{"formula": "Rb2PdF3Br", "sg": "Amm2", "xc": "HSE", "calculated E_g [eV]": 3.16}
{"formula": "Ag3 Cu3 P2 S8", "sg": "P1, No. 1", "case": "native S interstitial", "xc": "DD-RSH-CAM", "(+1/0) donor level above the valence band [eV]": 0.73, "(+1/0) donor level below the conduction band [eV]": 2.05, "(0/-1) acceptor level above the valence band [eV]": 2.46, "(0/-1) acceptor level below the conduction band [eV]": 0.32, "(-1/-2) double acceptor level above the valence band [eV]": 2.46, "(-1/-2) double acceptor level below the conduction band [eV]": 0.32}
{"formula": "NaHSO4·H2O", "sg": "Cc, No. 9", "xc": "r²SCAN", "44 component of the elastic stiffness tensor in Voigt notation [GPa]": 15.2, "55 component of the elastic stiffness tensor in Voigt notation [GPa]": 14.8, "66 component of the elastic stiffness tensor in Voigt notation [GPa]": 12.8, "15 component of the elastic stiffness tensor in Voigt notation [GPa]": 8.2, "25 component of the elastic stiffness tensor in Voigt notation [GPa]": -5.0, "35 component of the elastic stiffness tensor in Voigt notation [GPa]": -6.5}
{"formula": "RbKCd3O4", "sg": "Cm", "xc": "r²SCAN shifted to the HSE06 gap", "n (E ∥ b, λ = 589 nm)": 2.19, "principal refractive index at 589 nm (axis close to the bc-plane normal)": 2.25, "principal index of refraction at λ = 589 nm with vibration direction 3° from c": 2.30}
{"formula": "Hg12Cd11VO24", "sg": "C2/m", "xc": "r²SCANh", "calculated E_g [eV]": 0.00}
{"formula": "Sr2Ni2ZrS5", "sg": "C2/m", "case": "at 300 K", "xc": "r²SCAN", "κ-weighted median phonon group velocity for transport along the most conductive direction [km/s]": 1.7, "median lifetime of the phonons responsible for heat conduction along the easiest heat-flow direction [ps]": 4.6}
{"formula": "Co1 Fe4 Mg1 O8", "sg": "R3m, No. 160", "xc": "r²SCAN+U", "mean Mg on-site force constant [N/m]": 190, "mean Co on-site force constant [N/m]": 198, "mean Fe on-site force constant [N/m]": 258, "mean O on-site force constant [N/m]": 201}
{"formula": "Ba2 Ga6 Ir1 Ni1", "sg": "R-3m, No. 166", "xc": "r²SCAN", "product of resistivity and electron mean free path along the least favourable axis [×10⁻¹⁶ Ω m²]": 35.0}
{"formula": "B1 Ni4 Tb1", "sg": "P6/mmm, No. 191", "xc": "r²SCAN", "rigidity modulus [GPa]": 84.2, "tensile modulus [GPa]": 218, "Poisson coefficient": 0.29, "ρ_calc [g/cm³]": 9.22, "modulus of hydrostatic compression [GPa]": 175, "A_U": 0.05}
{"formula": "Co1 Fe3 V1", "sg": "P2_1/m, No. 11", "xc": "r²SCAN", "unsigned quadrupole coupling constant (QCC) of Co [MHz]": 13.1, "frequency of the uppermost Co NQR line [MHz]": 2.76}
{"formula": "Eu1 Ge1 Li2 S4", "sg": "I-42m, No. 121", "case": "(101) slab, terminated by half a plane of Eu, with S beneath", "xc": "r²SCAN", "local magnetic moment of the topmost Eu atoms [Bohr magnetons]": 6.86}
{"formula": "Cd1 Mg2 S3", "sg": "Fdd2, No. 43", "xc": "r²SCAN", "ρ_calc [g/cm³]": 3.03, "formation energy ΔE_cp relative to the most competing phases [meV atom⁻¹]": 21, "cohesive energy of the solid [eV atom⁻¹]": 3.59}